Computed values

Ca<sub>2</sub>Zn<sub>3</sub>O<sub>5</sub> in R3m / r2SCAN / volume of the unit cell (hexagonal axes, Z = 3) 417.6 Å³
Rb<sub>2</sub>Sb<sub>4</sub>S<sub>7</sub> in P-1 / r2SCAN+rVV10 / volume of the unit cell 787.0 Å³ / number of formula units Z 2
ZrPd<sub>2</sub>Sn in P6<sub>3</sub>/mmc / PBEsol / volume of the unit cell (Z = 2) 145.3 Å³ / volume per atom 18.17 Å³
Zr<sub>3</sub>Ru<sub>3</sub>Ge<sub>2</sub>Si in P-62m / r2SCAN / volume of the unit cell 146.2 Å³ / number of atoms in the cell 9
shandite Co<sub>3</sub>Sn<sub>2</sub>S<sub>2</sub> / BLYP / volume of the unit cell (hexagonal axes) 358.3 Å³ / number of atoms in the cell 21
KLi<sub>2</sub>Sb in Pmmn / HSE06 / volume of the unit cell 220.1 Å³ / number of formula units Z 2
rock-salt ScN in Fm-3m / MACE-MPA-0 (machine-learned potential) / volume of the unit cell 92.12 Å³ / number of formula units Z 4
Cu<sub>3</sub>SbTe<sub>4</sub> in I-42m / PBEsol / volume of the unit cell 435.5 Å³ / number of formula units Z 2
KCaAs in P4/nmm / r2SCAN+rVV10 / volume of the unit cell 196.6 Å³ / number of atoms in the cell 6
w-boron nitride / PBEsol / volume of the unit cell (Z = 2) 23.53 Å³
joséite-B (Bi<sub>4</sub>Te<sub>2</sub>S) / vdW-DF3-opt2 / volume of the unit cell (hexagonal axes, 21 atoms) 679.4 Å³
Pb<sub>2</sub>V<sub>5</sub>O<sub>12</sub> in P2/c / r2SCAN+U / volume of the unit cell 505.4 Å³ / number of atoms in the cell 38
Ti<sub>3</sub>NbMoAl<sub>3</sub> in P4mm / r2SCAN / volume of the unit cell (Z = 1) 129.8 Å³
1T-hafnium diselenide / r2SCAN+D3(BJ) / volume of the unit cell 75.25 Å³ / number of atoms in the cell 3
trigonal magnesium antimonide / r2SCAN / volume of the unit cell (5 atoms) 130.4 Å³ / volume per atom 26.09 Å³
CsLiHg4Bi2 in P3m1 / MACE-MPA-0 (machine-learned potential) / volume of the unit cell 271.0 Å³ / number of formula units Z 1